{"formula": "MgMo2O4", "sg": "Cm", "xc": "r²SCAN+U", "⟨V_Bader⟩(Mg) [Å^3]": 5.0, "⟨V_Bader⟩(Mo) [Å^3]": 12.3, "⟨V_Bader⟩(O) [Å^3]": 13.0}